{"compound": "CsHf8Nb8Si16Sb9Te7", "space_group": "Cm", "method": "r2SCAN+rVV10", "rigidity modulus [GPa]": 31, "elastic modulus [GPa]": 76}
{"compound": "Ti2RuRh", "space_group": "Fm-3m", "method": "DFT-r2SCAN", "n(Ti 3d) per atom summed over filled states": 2.7, "DOS-weighted average of E − E_F over occupied Ti 3d states [eV]": -3.03, "n(Ru 4d) per atom summed over filled states": 7.4, "DOS-weighted average of E − E_F over occupied Ru 4d states [eV]": -3.29, "n(Rh 4d) per atom summed over filled states": 8.3, "DOS-weighted average of E − E_F over occupied Rh 4d states [eV]": -3.86}
{"compound": "Zr3Pd4As4", "space_group": "Pm", "system": "electrons", "method": "HSE06 + SOC", "maximum PF/τ at room temperature [×10¹⁰ W/(m K² s)]": 0.51, "maximum PF/τ at 600 K [×10¹⁰ W/(m K² s)]": 1.8, "maximum PF/τ at 900 K [×10¹⁰ W/(m K² s)]": 2.7}
{"compound": "HfTiRh", "space_group": "P4/nmm", "method": "DFT-r2SCAN", "CIELAB lightness L*": 82, "color coordinate a*": -3, "yellowness (b*)": 13, "CIELAB chroma C*": 13}
{"compound": "Sc2Hf2O7", "space_group": "C2/m", "method": "DFT-HSE06", "average volume per atom [Å³/atom]": 14.5}
{"compound": "RbHSeO4", "space_group": "P1", "method": "DFT-r2SCAN", "remark": "signs depend on the cell's orientation", "nonlinear optical coefficient d14 [pm/V]": -0.56, "nonlinear optical coefficient d11 [pm/V]": -0.45, "nonlinear optical coefficient d16 [pm/V]": -0.23, "nonlinear optical coefficient d22 [pm/V]": -0.22, "nonlinear optical coefficient d31 [pm/V]": -0.07, "nonlinear optical coefficient d33 [pm/V]": 0.05}
{"compound": "BaAlF5", "space_group": "P2_12_12_1", "system": "(001) face, top layer 2 F, then Ba, from the bulk band edges", "method": "DFT-r2SCAN", "conduction band minimum below the vacuum level [eV]": -0.94}
{"compound": "BaAgRhF6", "space_group": "P312", "system": "electron transport", "method": "HSE06 + SOC", "absolute Seebeck coefficient S(T = 300 K) at doping level N = 1e+18 cm⁻³ [μV K⁻¹]": -739, "absolute Seebeck coefficient S(T = 300 K) at doping level N = 1e+19 cm⁻³ [μV K⁻¹]": -541, "absolute Seebeck coefficient S(T = 300 K) at doping level N = 1e+20 cm⁻³ [μV K⁻¹]": -346, "absolute Seebeck coefficient S(T = 300 K) at doping level N = 1e+21 cm⁻³ [μV K⁻¹]": -168}
{"compound": "spinel ZnSc2S4", "method": "DFT-HSE06", "HSE06 bulk modulus [GPa]": 81, "HSE06 shear modulus G [GPa]": 36, "elastic modulus E at the HSE06 level [GPa]": 95}
{"compound": "Sc4Ru3Cu", "space_group": "P4/mmm", "method": "DFT-r2SCAN", "hyperbolic spectral bandwidth Δ(ħω) [eV]": 0.00, "mean imaginary dielectric constant ε₂ due to interband transitions at wavelengths of 800 to 2500 nm": 34}
{"compound": "CaRuN3", "space_group": "P2/m", "method": "DFT-r2SCAN", "first-neighbor distance r(N–N) [Å]": 1.20, "NN Ru–N separation [Å]": 1.84, "NN Ca–N separation [Å]": 2.48}
{"compound": "AlGaS5", "space_group": "I-4", "method": "DFT-r2SCAN", "lowest Γ-point phonon frequency excluding acoustic modes (imaginary reported as negative) [cm-1]": -69.94, "mean electronic dielectric constant ε_∞": 7.422, "zero-frequency electronic refractive index (directional average)": 2.724, "n_e − n_o": -0.638}
{"compound": "BaO2", "space_group": "C2/c", "method": "DFT-HSE06", "computed smallest valence-to-conduction band separation at the same k-point [eV]": 5.12, "computed band gap with SOC [eV]": 4.99}
{"compound": "Sc3B3N", "space_group": "P-3m1", "system": "(0001) face", "method": "DFT-r2SCAN", "workfunction [eV]": 4.59}
{"compound": "Hf2InN", "space_group": "R3m", "method": "DFT-r2SCAN", "free-carrier plasma frequency [eV]": 4.09, "rms electron group velocity at E_F [×10⁵ m/s]": 5.65, "ρλ [×10⁻¹⁶ Ω m²]": 17.2, "minimum plasma energy ħω_p [eV]": 3.14, "ħω_p (max) [eV]": 4.48, "product of resistivity and electron mean free path along the most favourable axis [×10⁻¹⁶ Ω m²]": 15.3}
{"compound": "stannite Ag2ZnSnS4", "method": "DFT-r2SCAN", "1D u_rms(Ag) at 298 K [Å]": 0.187, "1D u_rms(Zn) at 298 K [Å]": 0.125, "1D u_rms(Sn) at 298 K [Å]": 0.106, "1D u_rms(S) at 298 K [Å]": 0.122}
{"compound": "Mg7Ta16SbO48", "space_group": "Fmmm", "system": "element: Sb", "method": "a learned potential, harmonic, on a structure that the potential relaxed and DFT didn't", "lowest Γ-point optical phonon frequency from a machine-learned potential (negative if imaginary) [cm-1]": -120, "highest Γ-point phonon frequency without LO-TO splitting (machine-learning potential) [cm-1]": 853, "lowest cell-doubling zone-boundary phonon frequency (MLIP, imaginary modes shown as negative) [cm-1]": -548, "imaginary soft-mode frequency from an ML potential (most negative value, 0 if none) [cm-1]": -548, "highest phonon frequency from a machine-learned interatomic potential [cm-1]": 853}
{"compound": "Sc2Si", "space_group": "Pnma", "method": "DFT-r2SCAN", "N(E_F) [per eV per atom]": 0.45}
{"compound": "Sr2CoFeO6", "space_group": "I4/mmm", "method": "r2SCAN+U", "Co NQCC (absolute value) [MHz]": 100, "highest ν_NQR(Co) [MHz]": 21.5, "main component V_zz of the EFG tensor at Fe [×10²¹ V/m²]": 4.12, "Fe quadrupolar asymmetry parameter η_Q": 0.00}
{"compound": "Mg3PdO2(BO3)2", "space_group": "C2/m", "system": "(111) face, top layer O, then half a plane of Mg2B2, 2 O, O and MgPd", "method": "DFT-r2SCAN", "E_surf [J/m^2]": 1.35}
{"compound": "CaIrZnAl", "space_group": "Cmc2_1", "method": "DFT-r2SCAN", "spectral reflectance R(λ) at 450 nm [%]": 52, "spectral reflectance R(λ) at 550 nm [%]": 56, "spectral reflectance R(λ) at 633 nm [%]": 53, "spectral reflectance R(λ) at 650 nm [%]": 53}
{"compound": "ZrGeO4", "space_group": "Cmmm", "method": "DFT-PBEsol", "highest Gamma-point phonon wavenumber of the calculated cell [cm-1]": 780.8}
{"compound": "forsterite (Mg2SiO4)", "space_group": "Pnma", "method": "DFT-r2SCAN", "hole Fröhlich mass [m₀]": 2.5, "Fröhlich effective mass for electrons [m₀]": 0.43}
{"compound": "AlBP2", "space_group": "P-4m2", "system": "-0.5% biaxial strain in the (001) plane", "method": "DFT-PBEsol", "average volume per atom [Å³/atom]": 15.6}
{"compound": "Sc3Zr2", "space_group": "R-3m", "method": "DFT-r2SCAN", "mean Sc Bader volume [Å3]": 18.7, "mean Zr Bader volume [Å3]": 32.2}
{"compound": "SrPtIrO6", "space_group": "P312", "method": "DFT-r2SCAN", "incompressibility [GPa]": 104}
{"compound": "Sr2AgAu4Zn3", "space_group": "P-4m2", "method": "DFT-r2SCAN", "n(Ag 4d) per atom summed over filled states": 9.9, "DOS-weighted average of E − E_F over occupied Ag 4d states [eV]": -4.76, "n(Au 5d) per atom summed over filled states": 9.8, "DOS-weighted average of E − E_F over occupied Au 5d states [eV]": -4.75, "n(Zn 3d) per atom summed over filled states": 10, "DOS-weighted average of E − E_F over occupied Zn 3d states [eV]": -7.51}
{"compound": "Ca5Ge3O11", "space_group": "P-1", "method": "DFT-r2SCAN", "Fröhlich α (electrons)": 2.52, "polaron binding energy E_pol (electron) [meV]": 146, "m*_pol (electron) [m₀]": 0.79, "mean energy of the longitudinal polar phonons [meV]": 56}
{"compound": "Mg2CdZnSe2S2", "space_group": "Amm2", "method": "OFR2", "computed energy gap [eV]": 2.02}
{"compound": "Fe2CrBr8", "space_group": "Cm", "method": "r2SCAN+U+rVV10 shifted to the HSE06 gap", "long-wavelength refractive index": 2.18, "high-frequency dielectric constant ε_∞": 4.75, "refractive index at 589 nm": 2.29, "Δn(λ → ∞)": 0.249, "birefringence at 589 nm": 0.595, "direct absorption edge (α = 1 μm⁻¹) [eV]": 1.50}
{"compound": "VO(AsO4)·2H2O", "space_group": "Pc", "method": "r2SCAN+D4", "mass density [g cm⁻³]": 2.71, "energy relative to competing phases [meV atom⁻¹]": 5}
{"compound": "amorphous 48.4SnO2-23.6In2O3-24.2GeO2-3.8Al2O3 (mol%)", "method": "r2SCAN with HSE06's shift", "remark": "a learned potential made the glass", "computed E_Tauc [eV]": 2.46, "refractive index at 633 nm": 2.012}